{"formula": "Zr3ZnC", "sg": "Cmcm", "xc": "r²SCAN", "cell volume V [Å³]": 355.4, "number of formula units Z": 4}